Compound	Space group	Functional	Remark	Result
BaLaCuTeS₂	Cmcm, orthorhombic	r2SCAN + SOC	The undoped crystal's own electrons and holes change the coefficient by 10 μV/K or more up to 10¹⁸ per cm³ at 900 K, and the second set's often at heavier doping and lower temperature too. Those values hang on the gap, and on giving electrons and holes the same relaxation time. r2SCAN usually makes a gap too narrow. HSE06 gives these bands a gap of 1.60 eV	intrinsic Seebeck coefficient along the a axis at 600 K 109 μV K⁻¹; undoped b-axis Seebeck coefficient at 600 K -1084 μV K⁻¹; undoped b-axis Seebeck coefficient at 900 K -776 μV K⁻¹; intrinsic c-axis thermopower at 600 K -303 μV K⁻¹; intrinsic c-axis thermopower at 900 K -306 μV K⁻¹
BaSn₂S₃	P2₁/m, monoclinic	HSE06 + SOC	-	thermopower S (undoped, T = 900 K) -74 μV K⁻¹
Ca₃AsP	P2₁/c, monoclinic	r2SCAN + SOC	The undoped crystal's own electrons and holes change the coefficient by 10 μV/K or more up to 10¹⁸ per cm³ at 900 K, and the second set's often at heavier doping and lower temperature too. Those values hang on the gap, and on giving electrons and holes the same relaxation time. r2SCAN usually makes a gap too narrow. HSE06 gives these bands a gap of 1.48 eV	thermopower S (undoped, T = 600 K) 269 μV K⁻¹; thermopower S (undoped, T = 900 K) 274 μV K⁻¹
GeRuS	Pmn2₁, orthorhombic	r2SCAN + SOC	The undoped crystal's own electrons and holes change the coefficient by 10 μV/K or more up to 10¹⁸ per cm³ at 600 K and up to 10¹⁹ at 900 K, and the second set's often at heavier doping and lower temperature too. Those values, of which some even have their sign reversed, hang on the gap, and on giving electrons and holes the same relaxation time. r2SCAN usually makes a gap too narrow. HSE06 gives these bands a gap of 1.34 eV	thermopower S (undoped, T = 600 K) -55 μV K⁻¹; thermopower S (undoped, T = 900 K) -126 μV K⁻¹
2H-MoS2	P63/mmc	HSE06 + SOC	-	intrinsic Seebeck coefficient along the a axis at 900 K -140 μV K⁻¹
TeSeO	P21/m	HSE06 + SOC	-	thermopower S (undoped, T = 900 K) -640 μV K⁻¹
Li₂IrGa	F4̄3m, cubic	HSE06 + SOC	-	thermopower S (undoped, T = 300 K) -3 μV K⁻¹; thermopower S (undoped, T = 600 K) -7 μV K⁻¹; thermopower S (undoped, T = 900 K) -10 μV K⁻¹
Bi2Sn2Se5	P-3m1	HSE06 + SOC	-	thermopower S (undoped, T = 300 K) 79 μV K⁻¹; thermopower S (undoped, T = 600 K) 110 μV K⁻¹; thermopower S (undoped, T = 900 K) 90 μV K⁻¹
CuInTeS	I2₁2₁2₁, orthorhombic	r2SCAN + SOC	The undoped crystal's own electrons and holes change the coefficient by 10 μV/K or more up to 10¹⁸ per cm³ at 300 K, up to 10¹⁹ at 600 K and up to 10²⁰ at 900 K, and the second set's often at heavier doping and lower temperature too. Those values, of which some even have their sign reversed, hang on the gap, and on giving electrons and holes the same relaxation time. r2SCAN usually makes a gap too narrow. HSE06 gives these bands a gap of 0.71 eV	intrinsic Seebeck coefficient along the a axis at 300 K -201 μV K⁻¹; intrinsic Seebeck coefficient along the a axis at 600 K -117 μV K⁻¹; intrinsic Seebeck coefficient along the a axis at 900 K -85 μV K⁻¹; undoped b-axis Seebeck coefficient at 300 K -223 μV K⁻¹; undoped b-axis Seebeck coefficient at 600 K -122 μV K⁻¹; undoped b-axis Seebeck coefficient at 900 K -90 μV K⁻¹
BaLa₂TiN₄	Cmcm, orthorhombic	r2SCAN + SOC	The undoped crystal's own electrons and holes change the coefficient by 10 μV/K or more up to 10¹⁸ per cm³ at 900 K, and the second set's often at heavier doping and lower temperature too. Those values hang on the gap, and on giving electrons and holes the same relaxation time. r2SCAN usually makes a gap too narrow. HSE06 gives these bands a gap of 1.95 eV	thermopower S (undoped, T = 900 K) -644 μV K⁻¹
BaSe₃	P4̄2₁m, tetragonal	HSE06 + SOC	-	intrinsic Seebeck coefficient along the a axis at 900 K -562 μV K⁻¹; intrinsic c-axis thermopower at 900 K -742 μV K⁻¹
Bi2Cu2O2TeS	P4mm	HSE06 + SOC	-	thermopower S (undoped, T = 300 K) 39 μV K⁻¹; thermopower S (undoped, T = 600 K) 31 μV K⁻¹; thermopower S (undoped, T = 900 K) 17 μV K⁻¹
Nb₂Co₂InSb	I4̄2d, tetragonal	r2SCAN + SOC	The undoped crystal's own electrons and holes change the coefficient by 10 μV/K or more up to 10¹⁹ per cm³ at 900 K, and the second set's often at heavier doping and lower temperature too. Those values hang on the gap, and on giving electrons and holes the same relaxation time. HSE06 gives these bands a gap of 0.89 eV	thermopower S (undoped, T = 600 K) 275 μV K⁻¹; thermopower S (undoped, T = 900 K) 127 μV K⁻¹
Sr₂PtTiO₆	I4/m, tetragonal	r2SCAN + SOC	The undoped crystal's own electrons and holes change the coefficient by 10 μV/K or more up to 10¹⁸ per cm³ at 900 K, and the second set's often at heavier doping and lower temperature too. Those values hang on the gap, and on giving electrons and holes the same relaxation time. r2SCAN usually makes a gap too narrow. HSE06 gives these bands a gap of 2.48 eV	intrinsic Seebeck coefficient along the a axis at 600 K -953 μV K⁻¹; intrinsic Seebeck coefficient along the a axis at 900 K -650 μV K⁻¹; intrinsic c-axis thermopower at 900 K -348 μV K⁻¹
ordered AuSe₀.₅S₀.₅	Cm, monoclinic	r2SCAN + SOC	The undoped crystal's own electrons and holes change the coefficient by 10 μV/K or more up to 10¹⁸ per cm³ at 300 K, up to 10¹⁹ at 600 K and up to 10²⁰ at 900 K, and the second set's often at heavier doping and lower temperature too. Those values, of which some even have their sign reversed, hang on the gap, and on giving electrons and holes the same relaxation time. r2SCAN usually makes a gap too narrow. HSE06 gives these bands a gap of 0.55 eV	thermopower S (undoped, T = 300 K) -191 μV K⁻¹; thermopower S (undoped, T = 600 K) -119 μV K⁻¹; thermopower S (undoped, T = 900 K) -93 μV K⁻¹
β-SrSi2	I41/amd	r2SCAN + SOC	The undoped crystal's own electrons and holes change the coefficient by 10 μV/K or more up to 10²¹ per cm³ at 300 K, up to 10²¹ at 600 K and up to 10²¹ at 900 K, and the second set's often at heavier doping and lower temperature too. Those values, of which some even have their sign reversed, hang on the overlap, and on giving electrons and holes the same relaxation time. r2SCAN can close a real gap. HSE06 gives these bands no gap	intrinsic Seebeck coefficient along the a axis at 300 K -2 μV K⁻¹; intrinsic Seebeck coefficient along the a axis at 600 K -3 μV K⁻¹; intrinsic Seebeck coefficient along the a axis at 900 K -4 μV K⁻¹; intrinsic c-axis thermopower at 300 K 0 μV K⁻¹; intrinsic c-axis thermopower at 600 K 2 μV K⁻¹; intrinsic c-axis thermopower at 900 K 3 μV K⁻¹
cubic Ca₂Sn	Fm3̄m, cubic	r2SCAN + SOC	The undoped crystal's own electrons and holes change the coefficient by 10 μV/K or more up to 10¹⁸ per cm³ at 600 K and up to 10²⁰ at 900 K, and the second set's often at heavier doping and lower temperature too. Those values, of which some even have their sign reversed, hang on the gap, and on giving electrons and holes the same relaxation time. r2SCAN usually makes a gap too narrow. HSE06 gives these bands a gap of 0.93 eV	thermopower S (undoped, T = 600 K) -531 μV K⁻¹; thermopower S (undoped, T = 900 K) -376 μV K⁻¹
SrIr2Ge2	I4/mmm	HSE06 + SOC	-	thermopower S (undoped, T = 300 K) -1 μV K⁻¹; thermopower S (undoped, T = 600 K) -1 μV K⁻¹; thermopower S (undoped, T = 900 K) -2 μV K⁻¹
PdGeSeS₂	C2/m, monoclinic	r2SCAN + SOC	The undoped crystal's own electrons and holes change the coefficient by 10 μV/K or more up to 10¹⁸ per cm³ at 900 K, and the second set's often at heavier doping and lower temperature too. Those values hang on the gap, and on giving electrons and holes the same relaxation time. r2SCAN usually makes a gap too narrow	S (undoped, highest-σ direction, 600 K) -798 μV K⁻¹; S (undoped, highest-σ direction, 900 K) -612 μV K⁻¹; thermopower S at 600 K (undoped, direction of second-highest electrical conductivity) -638 μV K⁻¹; thermopower S at 900 K (undoped, direction of second-highest electrical conductivity) -524 μV K⁻¹
NbO2	P2/c	r2SCAN + SOC	The undoped crystal's own electrons and holes change the coefficient by 10 μV/K or more up to 10²¹ per cm³ at 300 K, up to 10²¹ at 600 K and up to 10²¹ at 900 K, and the second set's often at heavier doping and lower temperature too. Those values, of which some even have their sign reversed, hang on the overlap, and on giving electrons and holes the same relaxation time. r2SCAN can close a real gap	Seebeck coefficient S of the undoped material at 300 K along the principal axis of lowest conductivity -17 μV K⁻¹; Seebeck coefficient S of the undoped material at 600 K along the principal axis of lowest conductivity -43 μV K⁻¹; Seebeck coefficient S of the undoped material at 900 K along the principal axis of lowest conductivity -61 μV K⁻¹
TiAsTe	Immm, orthorhombic	HSE06 + SOC	-	thermopower S (undoped, T = 300 K) 12 μV K⁻¹; thermopower S (undoped, T = 600 K) 13 μV K⁻¹; thermopower S (undoped, T = 900 K) 4 μV K⁻¹
Cu2CdGeTe3Se	Cm	r2SCAN + SOC	The undoped crystal's own electrons and holes change the coefficient by 10 μV/K or more up to 10¹⁹ per cm³ at 300 K, up to 10²⁰ at 600 K and up to 10²⁰ at 900 K, and the second set's often at heavier doping and lower temperature too. Those values, of which some even have their sign reversed, hang on the gap, and on giving electrons and holes the same relaxation time. r2SCAN usually makes a gap too narrow. HSE06 gives these bands a gap of 0.52 eV	thermopower S (undoped, T = 300 K) -38 μV K⁻¹; thermopower S (undoped, T = 600 K) -45 μV K⁻¹; thermopower S (undoped, T = 900 K) -39 μV K⁻¹
IrSbAs	P2₁/c, monoclinic	HSE06 + SOC	-	thermopower S (undoped, T = 600 K) 442 μV K⁻¹; thermopower S (undoped, T = 900 K) 305 μV K⁻¹
NiSiTe	Pca2₁, orthorhombic	HSE06 + SOC	-	intrinsic Seebeck coefficient along the a axis at 300 K 37 μV K⁻¹; intrinsic Seebeck coefficient along the a axis at 600 K 60 μV K⁻¹; intrinsic Seebeck coefficient along the a axis at 900 K 68 μV K⁻¹; undoped b-axis Seebeck coefficient at 300 K 40 μV K⁻¹; undoped b-axis Seebeck coefficient at 600 K 72 μV K⁻¹; undoped b-axis Seebeck coefficient at 900 K 85 μV K⁻¹